| Compound | Symmetry | System | Method | Remark | Result | measured |
|---|---|---|---|---|---|---|
| MgAlCm₃S₇ | P6₃ | - | r2SCAN | - | formation energy relative to the convex hull 4 meV per atom; cohesive energy E_c 5.08 eV atom⁻¹; ρ 6.47 g cm⁻³; net magnetic moment 0.00 μB per formula unit; energy of formation including the spin-orbit interaction -1.952 eV atom⁻¹ | - |
| TaS3 | P21/m | - | r²SCAN+rVV10 | - | C46 24.5 GPa | - |
| Ca₂GeO₄ | P2₁/c | - | r2SCAN | - | c_V(298 K) 0.627 J/g·K | - |
| Ruddlesden–Popper Ti₃La₂Li₂O₁₀ | - | (103) surface plane, terminated by a half-occupied layer of TiO, with O beneath, from the bulk band edges | HSE06 | - | conduction band minimum below the vacuum level 3.13 eV | - |
| LiYbAlF6 | P-31c | electrons | r²SCAN + SOC | The undoped crystal's own electrons and holes change the coefficient by 10 μV/K or more up to 10²⁰ per cm³ at 300 K, up to 10²⁰ at 600 K and up to 10²⁰ at 900 K, and the second set's often at heavier doping and lower temperature too. Those values hang on the overlap, and on giving electrons and holes the same relaxation time. r2SCAN can close a real gap | Seebeck coefficient (1e+18 cm⁻³ doping, 600 K) -51 μV K⁻¹; Seebeck coefficient (1e+19 cm⁻³ doping, 600 K) -51 μV K⁻¹; Seebeck coefficient (1e+20 cm⁻³ doping, 600 K) -50 μV K⁻¹; Seebeck coefficient (1e+21 cm⁻³ doping, 600 K) -35 μV K⁻¹ | - |
| Ba₃GeO | I4/mcm | - | r²SCAN+rVV10 shifted to the HSE06 gap | - | theoretical blueshift of the absorption onset from the bandgap 0.02 eV; optical absorption edge at 10 μm⁻¹ (direct transitions only) 0.98 eV; α at 589 nm (direct transitions only) 41 per μm; ideal solar cell efficiency η (thickness L = 0.5 μm, direct absorption) 5.7 % | - |
| intermetallic Y₈CuAl₃ | P6₃mc | - | r2SCAN | - | magnetization M 0.00 μB/atom | - |
| MgZnSe2 | I-42d | - | r²SCAN and r²SCAN+rVV10 | - | optical permittivity ε_opt 5.17; ionic dielectric constant ε_ion 2.70; refractive index 2.27; n_max − n_min 0.019; sub-bandgap reflectance 0.151; electronic part of the polarisability (α_el) 13.4 Å³ per formula unit | - |
| Sn2P2Se6 | P21/c | on the r2SCAN+rVV10 structure | PBE0 | - | theoretical smallest valence-to-conduction band separation at the same k-point 2.52 eV | band gap = 1.73 eV (single crystal) |
| Ag3Cu3P2S8 | P1 | Cl on S's site, site 1a at 0.4 0.5 0.78 | r²SCAN with HSE06 band edges | - | no-phonon line energy for hole trapping by the defect in charge state -1 1.17 eV; reorganisation energy λ for hole capture by a centre of charge -1 0.28 eV; mean phonon energy ħω for hole capture at q = -1 26 meV; Huang–Rhys factor (lower bound) for hole capture in the -1 charge state 11.1; classical barrier height E_b for nonradiative h⁺ capture at q = -1 0.69 eV; emission peak energy for radiative hole capture in charge state -1 0.88 eV | - |
| europium beryllium oxide Eu₃BeO₅ | Pnma | - | r2SCAN | - | avg. Bader charge (Eu) 1.90 e; avg. Bader charge (Be) 1.74 e; avg. Bader charge (O) -1.49 e | - |
| potassium gallium fluoride KGaF₄ | Pnma | - | r2SCAN | - | electron effective mass 0.60 m0 | - |